Calculated properties

We ran PBEsol+D3 on WZ aluminum arsenide (uniaxially strained by +2% along [0001]) and found that its hole eff. mass (directional harmonic avg.) is 0.276 m₀, its strain energy is 3.992 meV atom⁻¹ and its uniaxial normal stress (compression negative) is 2.774 GPa.

When TlZnInCl6 (space group P312, no. 149) is calculated with TASK, the hole eff. mass (directional harmonic avg.) is 0.931 m₀.

When HgHCl (space group P1, no. 1) is calculated with DFT-LDA, the hole eff. mass (directional harmonic avg.) is 1.536 m₀.

When ordered Sc0.25In0.25Al0.5N (space group P-4m2, no. 115) is calculated with vdW-DF-cx, the hole eff. mass (directional harmonic avg.) is 1.039 m₀.

We ran rSCAN on scheelite-type potassium pertechnetate (under biaxial strain of -1.6% in the (001) plane) (remark: doubtful) and found that its hole eff. mass (directional harmonic avg.) is 4.519 m₀.

When ZnIn2Se2S2 (space group Cmm2, no. 35) is calculated with vdW-DF, the hole eff. mass (directional harmonic avg.) is 0.374 m₀, the modulus of rigidity (Hill average) is 19.35 GPa, the VRH Young's modulus is 49.25 GPa, the highest zone-center phonon frequency of the computed cell is 277.4 cm-1, the polycrystalline Poisson's ratio ν (Hill average) is 0.272 and the longitudinal wave velocity of the polycrystalline aggregate is 3.772 km s⁻¹.

We ran r²SCAN on BeHg3S4 (space group P-43m, no. 215) and found that its hole eff. mass (directional harmonic avg.) is 0.885 m₀.

We ran PBEsol+D3(BJ) on ordered AlSb0.5As0.5 (space group Cmmm, no. 65) ((1,1) superlattice) and found that its hole eff. mass (directional harmonic avg.) is 0.362 m₀ and its median optical excitation energy is 3.869 eV.